Computed values

We ran r2SCAN+rVV10 with HSE06 band edges on In2Se3-tet on HfNCl (remark: this method failed a lab check: barrier for holes) and found that its valence band offset ΔE_v (positive if lower in In2Se3-tet) is -1.99 eV.